DFT results

rutile SnO2 in P42/mnm, No. 136, r²SCAN-relaxed geometry by G0W0 from HSE06 => calculated VBM–CBM gap 3.82 eV; vs experimental value: band gap = 3.5 eV (approximate)
Sc3Rh in Pnma by r²SCAN => (ρλ)_max (worst transport axis) 34.5 ×10⁻¹⁶ Ω m²
Mn2Ni in I4/mmm, No. 139 by r2SCAN+rVV10 => magnetic moment 0.00 μB/atom
Ag2TeSe in Cm, No. 8 by r2SCAN+rVV10 => calculated Eg (with SOC) 0.00 eV
Na6CoS4 in P63mc, (10-10) surface, ending in Na over 2 Na by r²SCAN => Na surface-atom displacement along the outward normal, referenced to the slab center -0.24 angstrom
Zr2ON2 in Ibca, No. 73 by r2SCAN+rVV10 => mean refractive index change per unit pressure -0.05 10⁻³ per GPa, maximum stress-optic constant C 7.33 per TPa, maximum acousto-optic figure of merit M2 for longitudinal waves 1.35 10⁻¹⁵ s³/kg, largest Brillouin scattering figure of merit n⁷p²/ρv 57.0 10⁻⁹ m² s/kg
Nb2Pd9Te in P4/mmm, No. 123 by r²SCAN => imaginary part of the interband dielectric function at 0.5 eV 48, imaginary part of the interband dielectric function at 0.75 eV 36, imaginary part of the interband dielectric function at 1 eV 39, imaginary part of the interband dielectric function at 1.25 eV 46, imaginary part of the interband dielectric function at 1.5 eV 41, imaginary part of the interband dielectric function at 2 eV 33
Ca3SiO4Br2 in P-1, No. 2 by HSE => calculated VBM–CBM gap 5.78 eV
RbDyO2 in R-3m, Rb on Dy's site, in the growth that favours it most by r2SCAN with HSE06 band edges (remark: further charges may be stable) => defect formation energy at mid-gap 0.50 eV
YRh5/4H-SiC(000-1) Schottky junction by r2SCAN with HSE06 band edges (remark: this method failed its lab check) => barrier height ΦBn 1.00 eV, barrier height ΦBp 2.13 eV
CaGeSiO5(011) surface in C2/c, No. 15, O-terminated, with 2 O and CaO beneath by r²SCAN => surface formation energy 1.50 J m⁻²
Mn3Pd4Cu in Fmmm, No. 69 by r2SCAN with spin–orbit coupling => orbital contribution to the Cu magnetic moment with spins oriented along the c axis 0.007 μ_B, μ_orb of Cu (spins ∥ a) 0.007 μ_B